1. Er3 Ga1 Ni1 S7 (space group P6₃): r2SCAN vibrational entropy at 50 K 40 J/(mol K), vibrational entropy at 100 K 120 J/(mol K), vibrational entropy at 200 K 265 J/(mol K), vibrational entropy at 298 K 370 J/(mol K), vibrational entropy at 600 K 569 J/(mol K), vibrational entropy at 1000 K 720 J/(mol K)
2. Cr4 Se8 Sn1 (space group F-43m): r2SCAN vibrational entropy at 50 K 46 J/(mol K), vibrational entropy at 100 K 147 J/(mol K), vibrational entropy at 200 K 320 J/(mol K), vibrational entropy at 298 K 437 J/(mol K), vibrational entropy at 600 K 656 J/(mol K), vibrational entropy at 1000 K 820 J/(mol K)
3. MgZnSnO4 (space group Imma): r2SCAN vibrational entropy at 50 K 5.6 J/(mol K), vibrational entropy at 100 K 25.2 J/(mol K), vibrational entropy at 200 K 74.9 J/(mol K), vibrational entropy at 298 K 121.8 J/(mol K), vibrational entropy at 600 K 226.8 J/(mol K), vibrational entropy at 1000 K 311.5 J/(mol K)
4. ordered Mg₀.₇₅Cd₀.₂₅S (space group P-43m): r2SCAN vibrational entropy at 50 K 5.8 J/(mol K), vibrational entropy at 100 K 17.0 J/(mol K), vibrational entropy at 200 K 39.0 J/(mol K), vibrational entropy at 298 K 55.6 J/(mol K), vibrational entropy at 600 K 88.4 J/(mol K), vibrational entropy at 1000 K 113.4 J/(mol K)